With TPSS, we obtain for rock salt VN a volume of the unit cell of 69.66 Å³ and a number of atoms in the cell of 8.
With PBE+U, we obtain for LaCuCr3O8 in P3m1 a volume of the unit cell of 163.4 Å³ and a number of atoms in the cell of 13.
With DFT (PBE), we obtain for LaInPb in I41md, no. 109 a volume of the unit cell of 391.3 Å³ and a number of atoms in the cell of 12.
With DFT (PBEsol), we obtain for In6P3Sb2As in C2/m, no. 12 a unit cell volume of 552.5 Å³, a number of formula units Z of 2 and a volume per atom of 23.02 Å³.
Calculations on full-Heusler VCo2Ga with DFT (r2SCAN) yield a cell volume V of 187.0 Å³ and a number of formula units Z of 4.
Calculations on ordered Cd0.5Zn0.5GeP2 in I-4, no. 82 with r2SCAN+rVV10 yield a conventional cell volume of 335.2 Å³ and a number of atoms in the cell of 16.
With r2SCAN+rVV10, we obtain for K2AgGeCl5 in Cmc21 a unit-cell volume of 963.7 Å³ and a number of formula units Z of 4.
With DFT (r2SCAN), we obtain for YAl2Si2 in P-3m1, no. 164 a unit cell volume (Z = 1) of 100.1 Å³.
Calculations on BaZrF6 in R-3, no. 148 with DFT (PBE) yield a cell volume (hexagonal axes) of 385.0 Å³, a number of formula units Z of 3 and a volume per atom of 16.04 Å³.
Calculations on NbMo4PtAl2 in Pm, no. 6 with rVV10 yield a conventional cell volume of 128.2 Å³, a number of atoms in the cell of 8 and a volume per atom of 16.02 Å³.
With DFT (PBE), we obtain for ilmenite LiNbO3 a unit-cell volume (hexagonal axes) of 343.4 Å³ and a number of atoms in the cell of 30.
Calculations on Li2FeP2Te6 in P312 with DFT (PBE) yield a unit cell volume of 296.8 Å³, a number of atoms in the cell of 11 and a volume per atom of 26.98 Å³.